Task: estimate the r2SCAN meta-GGA result for TiMoAs2 in P-3m1, trigonal.
Answer: Ti 3d electron count per atom (filled states) 3.1, centre of gravity of the occupied Ti 3d states with respect to the Fermi energy -2.00 eV, Mo 4d electron count per atom (filled states) 5.4, centre of gravity of the occupied Mo 4d states with respect to the Fermi energy -2.77 eV, As 4s electron count per atom (filled states) 1.5 and centre of gravity of the occupied As 4s states with respect to the Fermi energy -11.75 eV

Task: estimate the r2SCAN+U+rVV10 result for CsBiCo2Br8 in R-3, rhombohedral.
Answer: paramagnetic Curie temperature θp -3.4 K

Q: What does r2SCAN+rVV10 give for C11H8CdClN3S in P-1, triclinic?
A: The conduction-band effective mass is 8.00 m_e.

Task: estimate the r2SCAN meta-GGA result for the (10-14) surface of Nb2CN in R-3m.
Answer: surface energy γ 1.6 J/m^2